CrPt3 in P63/mmc / GGA-PBEsol (remark: other calculations of this phase find no net moment) / total spin moment: 2.32 μB/formula unit
ScPt2In2 in P63/mmc / r²SCAN / total spin moment: 0.00 μB/formula unit